{"compound": "Ni2Ir2GeSi", "space_group": "P4mm", "method": "PBEsol+DMFT", "coefficient of the T-linear term in the electronic heat capacity [mJ/(mol K²)]": 16.710}
{"compound": "W2TiCN2", "space_group": "P3m1", "method": "PBEsol+DMFT", "coefficient of the T-linear term in the electronic heat capacity [mJ/(mol K²)]": 6.132}